DFT results

When Zn2SeS (P-4m2) is calculated with r2SCAN meta-GGA, the mean static permittivity is 9.1, the mean polar phonon is 36 meV and the mean phonon is 23 meV.

When Hf₂ZrPt₉ (P4/mmm, tetragonal) is calculated with r2SCAN meta-GGA, the resistivity times mean free path along worst axis is 81.5 ×10⁻¹⁶ Ω m².